Simulation summary

* amorphous Ta63Al24La13 oxide: r²SCAN+rVV10 (remark: a learned potential made the glass) specific mass 6.72 g/cm³
* LaNi3PtAl6 (Amm2): r²SCAN volumetric mass density 6.543 g/cm³, mean nearest-neighbor separation 2.522 Å, lattice constant a 3.979 Å, cell length b 7.023 Å, lattice constant c 12.21 Å, average distance from the Al site to the atoms in its nearest-neighbour shell 2.706 Å
* La2GeAs (Cmcm): r²SCAN volumetric mass density 6.13 g/cm³, formation energy with respect to competing phases 19 meV per atom, E_coh per atom 5.02 eV per atom, electronic DOS g(EF) 0.42 per eV per atom
* Ga2AlAsTe3 (P1): r²SCAN volumetric mass density 5.09 g/cm³, formation energy with respect to competing phases 42 meV per atom, E_coh per atom 3.14 eV per atom
* Zn3InN3 (P63/mmc): r²SCAN volumetric mass density 7.03 g/cm³, formation energy with respect to competing phases 64 meV per atom, E_coh per atom 3.01 eV per atom, electronic DOS g(EF) 0.01 per eV per atom
* amorphous Sb12Sn5S45Te38: r²SCAN+rVV10 (remark: a learned potential made the glass) gravimetric density 4.564 g/cm³, elastic modulus 18.7 GPa, mean bond length ⟨d⟩ 2.566 Å, energy of formation ΔEf -0.0359 eV per atom
* Hg3BeS4 (I-42m): r²SCAN volumetric mass density 6.85 g/cm³, formation energy with respect to competing phases 51 meV per atom, E_coh per atom 2.55 eV per atom
* a-Zr38Nb35Ti27: r²SCAN (remark: a learned potential made the glass) gravimetric density 6.682 g/cm³, CN_avg 12.537, mean bond length ⟨d⟩ 3.061 Å, energy of formation ΔEf 0.158 eV per atom
* Co6Ir (R-3): r²SCAN volumetric mass density 11.22 g/cm³, E_coh per atom 5.06 eV per atom, electronic DOS g(EF) 0.65 per eV per atom
* amorphous Ge38As23Te39: r²SCAN+rVV10 (remark: a learned potential made the glass) specific mass 5.33 g/cm³
* Hf5ZrC3O2 (P1): r²SCAN volumetric mass density 11.96 g/cm³, mean nearest-neighbor separation 2.247 Å, lattice constant a 5.615 Å, cell length b 5.640 Å, lattice constant c 5.652 Å, average distance between Zr and its 5 nearest neighbours 2.322 Å
* ZnGeC (P21/c): r²SCAN volumetric mass density 5.13 g/cm³, formation energy with respect to competing phases 90 meV per atom, E_coh per atom 4.23 eV per atom, electronic DOS g(EF) 0.14 per eV per atom
* Cs2TiSe3 (Cmcm): HSE volumetric mass density 4.286 g/cm³, mean nearest-neighbor separation 2.835 Å, lattice constant a 13.13 Å, cell length b 9.461 Å, lattice constant c 6.871 Å, avg. NN distance at the Ti site (5 neighbors) 2.490 Å
* YNb3C3 (P1): r²SCAN volumetric mass density 6.88 g/cm³, E_coh per atom 7.22 eV per atom, electronic DOS g(EF) 0.281 per eV per atom
* MgNiFeSnSe4 (Pmmm): r²SCAN+rVV10 volumetric mass density 5.53 g/cm³, formation energy with respect to competing phases 82 meV per atom, E_coh per atom 3.83 eV per atom, electronic DOS g(EF) 0.37 per eV per atom
* BaTb2O4 (P21/m), no spin: r²SCAN volumetric mass density 7.77 g/cm³
* Mn3Ge (Cmcm): r²SCAN volumetric mass density 6.57 g/cm³, formation energy with respect to competing phases 38 meV per atom, E_coh per atom 3.51 eV per atom, electronic DOS g(EF) 0.47 per eV per atom
* BABF (P63/m): r²SCAN volumetric mass density 4.47 g/cm³, formation energy with respect to competing phases -21 meV per atom, E_coh per atom 6.21 eV per atom
* melt-quenched amorphous TiO2-La2O3-ZrO2-WO3 (molar ratio 36:16.3:27.9:19.8): r²SCAN+rVV10 (remark: a learned potential made the glass) gravimetric density 5.616 g/cm³, elastic modulus 86.042 GPa, average number of nearest neighbors per cation 6.275, mean bond length ⟨d⟩ 2.171 Å, energy of formation ΔEf -3.321 eV per atom
* LiFe2GaRh2O8 (P43212): r²SCAN+U volumetric mass density 5.92 g/cm³, formation energy with respect to competing phases 15 meV per atom
* melt-quenched amorphous ZnO-SnO2-In2O3-WO3 (molar ratio 50.3:25.1:9.3:15.3): r²SCAN+rVV10 (remark: a learned potential made the glass) specific mass 6.44 g/cm³
* melt-quenched amorphous ZrO2-Ta2O5-SiO2 (molar ratio 46.3:22:31.7): r²SCAN+rVV10 (remark: a learned potential made the glass) gravimetric density 5.383 g/cm³, elastic modulus 87.505 GPa, average number of nearest neighbors per cation 5.321, mean bond length ⟨d⟩ 1.959 Å, energy of formation ΔEf -3.201 eV per atom
* Sc4SbTe3 (Pmmm): GGA-PBEsol volumetric mass density 5.794 g/cm³, mean nearest-neighbor separation 2.887 Å
* hexagonal niobium disilicide: r²SCAN volumetric mass density 5.67 g/cm³, E_coh per atom 5.79 eV per atom, electronic DOS g(EF) 0.34 per eV per atom; vs measured: density 5.5 g/cm³ (hexagonal)